Task: estimate the GGA-PBEsol result for tetragonal AlCuGeSe4 in I-4, tetragonal (+1% (100) biaxial strain).
Answer: volume 23 Å³/atom

Task: estimate the Tersoff (force field) result for GaAs (-1% (001) biaxial strain).
Answer: energy relative to the unstrained cell 1.944 meV/atom and mean in-plane stress, positive in tension -1.399 GPa

Q: What does GGA-PBEsol give for fluorite-type LaH2 in Fm-3m (started as fluorite)?
A: The density of states within about 0.2 eV of the Fermi level is 0.315 states/eV per atom and the mean Fermi velocity is 5.115 10⁵ m/s.

Q: What does r2SCAN with the coupling to phonons give for orthorhombic CuZrHf in Ima2, orthorhombic?
A: The Sommerfeld coefficient γ in r2SCAN is 21.56 mJ/(mol K²).

Task: estimate the r2SCAN+rVV10 result for NiHf2Te2 in P-3m1.
Answer: formation energy -0.5 eV/atom

Q: What does an optimally tuned hybrid (PBE-based, with a spin-orbit correction) give for monoclinic BaCdS2O8 in C2, monoclinic?
A: The computed excess of the least direct gap over the band gap, by the optimally tuned hybrid is 0.17 eV.

Q: What does r²SCAN give for Y3Pt in Pnma?
A: The density is 6.84 g/cm³, the energy above competing phases is -7 meV/atom, the cohesive energy is 5.27 eV/atom and the states at Fermi level is 0.97 per eV per atom.

Task: estimate the phonons alone in r2SCAN, at 300 K result for tetragonal Ag2SrGe2 in I4/mmm, tetragonal.
Answer: mean free path of electrons at 300 K in r2SCAN 12.1 nm

Q: What does r2SCAN+U give for rhombohedral TiFe2Co3O8 in R-3m, rhombohedral?
A: The volume is 11 Å³/atom.

Q: What does GGA-PBEsol give for RbGeCl3 in P21/m?
A: The mean electronic relative permittivity is 3.138 and the long-wavelength refractive index (mean over directions) is 1.771.

Task: estimate the r²SCAN result for orthorhombic NiCoW2Si2 in Amm2, orthorhombic.
Answer: density 12.44 g/cm³, cohesive energy 6.17 eV/atom and states at Fermi level 0.46 per eV per atom

Q: What does r2SCAN+rVV10 give for orthorhombic BaLiGe2 in Pnma, orthorhombic?
A: The magnetic moment is 0.0 μB/atom.